| formula | space group | theory | volume of the unit cell [Å³] | number of formula units Z | volume per atom [Å³] |
|---|---|---|---|---|---|
| tetragonal HgTe | No. 136 | Stillinger-Weber (force field) | 290.7 | 4 | 36.34 |